Simulation summary

[r²SCAN] cubic Cs2CdPdCl6 (cesium cadmium palladium chloride) in Fm-3m: largest site-resolved magnetic moment = 1.15 Bohr magnetons, volume magnetization μ_0M = 0.00 T, energy of the lowest non-ferromagnetic order relative to the ferromagnetic state = -110 meV per magnetic atom
[HSE06 with charged-cell correction] niobium-doped WSe2 with a dopant concentration of 10^20.65 cm⁻³, annealed at 475 °C after growth at 1100 °C, an anion share of 0.62 and a hydrogen partial pressure of 10^−1.5 bar: E_A − E_V = 0.139 eV
[r²SCAN] trigonal SrZn2Sb2 (strontium zinc antimonide) in P-3m1, +1.5% uniaxial strain along [11-20]: mean transverse normal strain = -0.350 %
[HSE06] monoclinic Pb2(C2O4)F2 in C2/m: calculated smallest direct band-gap energy E_g,dir = 4.60 eV
[r2SCAN+rVV10] Ca4IrN3 in Amm2: cell volume per atom = 19.6 Å3/atom
[PBEsol on HSE06 bands + SOC] AlBNP in R3m, +4.5% shear strain between [1-100] and [0001]: one-third of the trace of the electron mobility tensor at room temperature = 516.6 cm2/V·s
[HSE06] Cs2RbCl3F12 in C2/m: high-frequency dielectric constant = 2.21, lowest zone-center optical phonon frequency = -10 cm^-1, maximum phonon frequency ω_max at Γ (with NAC) = 684 cm^-1
[PET-MAD scaled to r2SCAN+rVV10, in a cluster expansion on structures that the potential relaxed and DFT didn't] hexagonal NaCa3N (sodium calcium nitride) in P63/mmc, pair: Ca Na: antisite defect fraction x_AS(1000 K) from a DFT-scaled MLFF cluster expansion = 0.5 %, E_ord (MLIP-CE, scaled to DFT) = 193 meV per atom
[harmonic phonons (r2SCAN+U, with PBEsol+U's Born charges)] rutile-type MnF2: softest zone-centre optic mode frequency (r²SCAN+U, negative when imaginary) = 51 cm^-1, r2SCAN+U wavenumber of the highest optical mode at Γ excluding the non-analytical term = 475 cm^-1, r2SCAN+U frequency of the lowest cell-doubling zone-boundary phonon (imaginary modes listed as negative) = 55 cm^-1, largest imaginary phonon frequency (r2SCAN+U, reported as negative, 0 if none) = 0 cm^-1, maximum phonon frequency (r2SCAN+U) = 488 cm^-1, r²SCAN+U mean phonon frequency ⟨ω⟩ = 240 cm^-1 [lab value: highest zone-centre phonon 476 cm⁻¹ (rutile, single crystal, 298 K, B2g, highest Raman-active mode; infrared modes not listed, Raman scattering)]
[PBE0] α-Fe2O3: calculated smallest direct band-gap energy E_g,dir = 4.20 eV, theoretical density = 5.29 g/cm^3 [lab value: smallest direct gap 2.58 eV (corundum, photoelectrochemical spectral response), density 5.25 g/cm³ (288 to 293 K)]
[LDA] hexagonal Na3Bi in P63/mmc: E_form = -0.43 eV/atom [lab value: formation enthalpy -190.5 kJ/mol]
[PBE+D3] CaCl2 (calcium chloride), film, in (111) orientation,, about 8 Å thick, with Br for the outermost Cl: calculated lowest direct bandgap = 5.020 eV
[G0W0 with the Bethe-Salpeter equation (from r2SCAN)] tetragonal LiF·2H2O in I-42d (remark: estimated for the indirect exciton, with the direct one at 9.25 eV): calculated optical bandgap at the G0W0/BSE level = 8.99 eV
[r²SCAN] monoclinic BiCdS2Br in C2/m: optical dielectric constant calculated with r2SCAN = 7.39
[DD-r2SCANH with spin-orbit coupling] tetragonal Cs2SeBr2Cl4 in I4/mmm: E_g^dir − E_g (DD-r2SCANH) = 0.40 eV
[PET-OMAD-S (machine-learned potential)] AgAlSi in P4/nmm (remark: without LO-TO splitting): highest phonon wavenumber at q = 0 (without LO–TO splitting) = 373 cm^-1
[HSE06] Tl2InReO6 in Fm-3m: calculated band gap E_g = 1.31 eV
[r²SCAN] triclinic Na7CdBC57 in P1: net magnetization = 0.00 μ_B/atom
[r2SCAN+rVV10] cubic Lu-Rh-In compound LuRh2In in Fm-3m: ⟨σ_abs⟩/V over the 700–1350 nm band for a small sphere in H₂O = 4.6 μm² per μm³, ⟨σ_abs⟩/V over the 400–700 nm band for a small sphere in H₂O = 18.7 μm² per μm³
[r2SCAN+rVV10] monoclinic TiTaTe4 (titanium tantalum telluride) in P2/m: theoretical density = 7.46 g/cm^3, E_hull (compound itself excluded from the hull) = 16 meV per atom, cohesive energy = 4.49 eV/atom, N(E_F) = 0.54 per eV per atom
[vdW-DF-cx] monoclinic CsHBr2Cl2 in C2/m: net magnetization = 0.00 μ_B/atom
[r2SCAN+rVV10] tetragonal RbGeBr3 in P4/mbm: theoretical density = 4.11 g/cm^3, E_hull (compound itself excluded from the hull) = 21 meV per atom, cohesive energy = 3.04 eV/atom
[r²SCAN] tetragonal K2Cu8S7 (potassium copper sulfide) in I-4m2: theoretical density = 4.44 g/cm^3, cohesive energy = 3.67 eV/atom, N(E_F) = 0.619 per eV per atom
[PBEsol] orthorhombic Mg6SnAs (magnesium tin arsenide) in Amm2, neutral magnesium-site vacancy (next to 10 Mg and 2 Sn), 32-atom cell: DOS within ~0.4 eV of E_F = 0.368 states/eV per atom